Computed values

| compound | space group | method | result |
|---|---|---|---|
| GeSi$_{5}$C$_{2}$ | Pmm2, orthorhombic | GFN1-xTB (tight binding) | unit cell volume 129.1 Å³; number of formula units Z 1 |
| Ga$_{4}$Sb$_{3}$As | Cm, monoclinic | PBE | cell volume 454.3 Å³; number of formula units Z 2; volume per atom 28.39 Å³ |
| BaCa2Sn4 | Immm | AM05 | unit cell volume 449.2 Å³; number of formula units Z 2; volume per atom 32.08 Å³ |
| anatase titania | I4$_{1}$/amd, tetragonal | Buckingham (force field) | unit cell volume 136.0 Å³; number of formula units Z 4; volume per atom 11.34 Å³ |